At the r2SCAN+rVV10 level, V2OS3 (P-1) (remark: the magnetic order is undecided) shows a largest atomic magnetic moment of 1.01 μ_B, a magnetization of 0.24 T, an absolute spin polarisation at the Fermi level of 90 % and an energy of the lowest non-ferromagnetic order relative to the ferromagnetic state of 0.0 meV per magnetic atom. According to r2SCAN+rVV10, Ba$_{3}$GeP$_{4}$ (Pnma) has an average atomic basin volume of barium from Bader analysis of 27.7 Å3, an average atomic basin volume of germanium from Bader analysis of 17.4 Å3 and an average atomic basin volume of phosphorus from Bader analysis of 30.6 Å3. According to r2SCAN meta-GGA, Ca$_{3}$Ge$_{4}$ (P6$_{3}$/m) has a mean atoms-in-molecules (AIM) charge on Ca of 1.37 e and a mean atoms-in-molecules (AIM) charge on Ge of -1.03 e. According to HSE06 hybrid DFT, an aluminum vacancy complexed with calcium at the aluminum position in sapphire (aluminum(III) oxide) (remark: Ca_Al–v_Al(+1) can rearrange into a lower defect; a lower state of Ca_Al–v_Al(+1) may be missing; Ca_Al–v_Al(0) can rearrange into a lower defect; Ca_Al–v_Al can rearrange into a lower defect) has a (+/0) level relative to the valence band maximum of 1.24 eV and a (+/0) level's depth below the conduction band minimum of 6.87 eV.